{"formula": "non-crystalline Zn-Ga-W-O (cation ratio Zn:Ga:W = 71:15:14)", "xc": "r2SCAN+rVV10", "remark": "a learned potential made the glass; this method failed its lab check; its conductivities tend to be low", "AF thermal conductivity at 300 K [W m-1 K-1]": 0.681, "coefficient of thermal diffusivity at 300 K [mm²/s]": 0.264}
{"formula": "non-crystalline silver-selenium (22 at.% Ag and 78 at.% Se)", "xc": "r2SCAN+rVV10", "remark": "a learned potential made the glass", "volumetric mass density [g/cm3]": 5.517, "modulus of elasticity in tension [GPa]": 22.685, "average coordination number": 3.240, "avg. bond length [Å]": 2.578, "formation energy relative to the pure elements [eV atom⁻¹]": 0.058}
{"formula": "orthorhombic GeS", "case": "arsenic at the germanium position, growth conditions most conducive to defect formation", "xc": "r2SCAN+rVV10 with HSE06 band edges", "formation energy (EF = Eg/2) [eV]": 1.15}
{"formula": "tetragonal ordered In₀.₅Al₀.₅P", "sg": "I4̄2d", "case": "hydrogen interstitial", "xc": "DD-RSH-CAM", "E(+/-) - E_VBM [eV]": 1.52, "E_CBM - E(+/-) [eV]": 0.95}
{"formula": "tetragonal Cs₂SnI₂Cl₄", "sg": "I4/mmm", "xc": "r2SCAN+SOC", "magnitude of the valence-band spin splitting [meV]": 0.00, "valence-band spin-splitting strength αv [eV Å]": 0.00, "conduction-electron spin splitting [meV]": 0.00, "spin-splitting strength α in the conduction band [eV Å]": 0.00}
{"formula": "monoclinic Ti₆Co₃Ni", "sg": "P2₁/m", "xc": "DFT (r2SCAN)", "average volume per atom [Å3/atom]": 14.2}
{"formula": "non-crystalline Si₂₅.₉Al₈.₄Zr₅.₆O₂₉.₅N₃₀.₇", "xc": "r2SCAN+rVV10", "remark": "a learned potential made the glass; this method failed its lab check; its conductivities tend to be low", "AF thermal conductivity at 300 K [W m-1 K-1]": 1.07, "coefficient of thermal diffusivity at 300 K [mm²/s]": 0.500}
{"formula": "TiGe", "sg": "Pnma", "xc": "DFT (r2SCAN)", "formation energy [eV atom⁻¹]": -0.63}
{"formula": "ScNi2In", "sg": "Fm-3m", "xc": "DFT-PBEsol", "remark": "without LO-TO splitting", "highest Γ-point phonon frequency [1/cm]": 247}
{"formula": "film of cubic TbZn(110) on orthorhombic Y₃TaO₇(010), lattice match 3", "xc": "r2SCAN+rVV10", "minimum atom–atom distance between film and substrate [Å]": 2.16, "potential step due to the interface dipole [eV]": 1.04}
{"formula": "cubic TiPdSn", "sg": "F4̄3m", "case": "with the lattice vectors of HfPdSn", "xc": "hybrid DFT (HSE06)", "lowest Γ-point phonon frequency excluding acoustic modes (imaginary reported as negative) [1/cm]": 169.5}
{"formula": "In3Sb2Te", "sg": "Immm", "xc": "Meep, on r2SCAN+rVV10", "extinction ratio of the wire-grid polariser at a wavelength of 193 nm [dB]": 12.5, "WGP transmittance at 193 nm [%]": 27}